Computed values

Ti₂TaPd₈ (C2/m, #12)
functional: r2SCAN meta-GGA
calculated electronic band gap: 0.0 eV

Ba₃MgO (Pm3̄m, #221)
functional: r2SCAN+rVV10
net magnetization: 0.0 μB per atom

MnSeO4·5H2O (P-1)
functional: r2SCAN+U+rVV10
energy above hull (E_hull): 14 meV/atom
density: 2.49 g/cm³

Sr₃Ag (Cmcm, #63)
functional: r2SCAN meta-GGA
Vzz(Ag): -4.47 ×10²¹ V/m²
quadrupole asymmetry parameter for silver: 0.92

Y₃Ni₄Ga₂ (C2/m, #12)
functional: r2SCAN meta-GGA
number of 4d electrons per yttrium atom in filled states: 2.1
mean energy of the filled yttrium 4d states measured from the Fermi level: -2.28 eV
number of 3d electrons per nickel atom in filled states: 8.9
mean energy of the filled nickel 3d states measured from the Fermi level: -1.99 eV
number of 4s electrons per gallium atom in filled states: 1.2
mean energy of the filled gallium 4s states measured from the Fermi level: -7.16 eV

Li4Sr3Si2N6 (C2/m)
functional: r2SCAN meta-GGA
cv at 298 K: 0.626 J/(g K)

ReOs₃ (P6₃/mmc, #194)
functional: r2SCAN meta-GGA
real dielectric function ε1(633 nm): 9.0
optical dielectric constant (imaginary part, 633 nm): 15

SrGaAlTe₄ (P4/nbm, #125)
functional: r2SCAN+rVV10
average Sr Bader charge: 1.52 e
average Ga Bader charge: 0.67 e
average Al Bader charge: 2.00 e
average Te Bader charge: -1.05 e

rutile (TiO₂), Cu-for-Ti substitution
functional: DD-RSH-CAM
remark: further charges may be stable
zero-phonon energy for electron capture at a centre of charge -1: 3.09 eV
relaxation energy for electron capture in charge state -1: 0.99 eV
average phonon energy for electron capture in charge state -1: 84 meV
lower bound on the electron–phonon coupling strength (Huang–Rhys S) for electron capture at defect charge -1: 11.7
classical barrier for nonradiative electron capture in the -1 charge state: 1.12 eV
emission maximum assuming radiative electron capture by a center of charge -1: 2.11 eV

Ga2GeSe (I-42d)
functional: r2SCAN, without spin-orbit coupling, over all directions
average electron effective mass: 0.06 mₑ

ordered Ga₀.₅Al₀.₅Sb (I4̄2d, #122), p-type transport
functional: r2SCAN + spin-orbit coupling
remark: The undoped crystal's own electrons and holes change the coefficient by 10 μV/K or more up to 10¹⁸ per cm³ at 900 K, and the second set's often at heavier doping and lower temperature too. Those values hang on the gap, and on giving electrons and holes the same relaxation time. r2SCAN usually makes a gap too narrow. HSE06 gives these bands a gap of 1.23 eV
maximum PF/τ at 300 K: 4.8 ×10¹⁰ W/(m K² s)
maximum PF/τ at 600 K: 16 ×10¹⁰ W/(m K² s)
maximum PF/τ at 900 K: 35 ×10¹⁰ W/(m K² s)

Ba₃Bi₂O₇ (I4/mmm, #139), (103) surface plane, a half-occupied layer of O termination above BiO, O and Ba and, on the other side, a half-occupied layer of O termination above Ba
functional: r2SCAN meta-GGA
mean E_surf: 0.72 J/m²
mean tensile surface stress averaged over in-plane directions: 0.7 N/m